compound; space group; theory; result
MoAu2; Cmcm; r2SCAN meta-GGA; cell volume V (12 atoms) 200.9 Å³
Fe4CoGa5; P4/mmm; DFT (PBEsol); "cell volume V (10 atoms) 115.9 Å³; volume per atom 11.59 Å³"